Computed values

- orthorhombic dysprosium chromite: r2SCAN+U cell volume (20 atoms) 218.2 Å³
- CoGeTe (Pbca, #61): r2SCAN+rVV10 cell volume (Z = 8) 421.1 Å³
- InHCl2 (R-3m): DFT-LDA cell volume (hexagonal axes, Z = 3) 352.0 Å³
- ZnAlAsS (R3m): DFT (r2SCAN) cell volume (hexagonal axes) 255.4 Å³, number of formula units Z 3, volume per atom 21.28 Å³